DFT results

compound; symmetry; theory; degree of elongation of the equilibrium particle shape; flatness of the Wulff polyhedron; percentage area of the main crystallographic form in the equilibrium habit [%]; Wulff-shape surface energy Σγ_hkl A_hkl/ΣA_hkl [J/m^2]; E_form (5 nm NP) [eV/atom]; equilibrium morphology sphericity
tetragonal ordered Mg0.25Zn0.75Se; No. 121; r2SCAN+rVV10; 1; 1.02; 66; 0.56; -0.863; 0.909
orthorhombic yttrium iridium silicide Y2IrSi; No. 38; r2SCAN meta-GGA; 1.02; 1.16; 49; 1.252; -0.708; 0.91